Calculated properties

At the DFT (PBE) level, AlGa3PAs2Sb (Cm) shows a theoretical energy band gap of 0.24 eV. At the DFT (PBEsol) level, KCr3SiO8 (Cm) shows a theoretical density of 4.39 g/cc. At the DFT (PBEsol) level, NbMoCSi (P3m1) (on the lattice of WMoCSi) shows a ρλ perpendicular to the c-axis of 11.15 10⁻¹⁶ Ω m² and a (ρλ)_c of 9.897 10⁻¹⁶ Ω m². At the DFT (PBEsol) level, the (010) surface of Ta2O5 (Cmmm) (13.1 Å film) shows a surface electron affinity (EA) of 4.93 eV. Experimentally, Ta2O5 (phase not stated) has a surface electron affinity of 3.2 eV.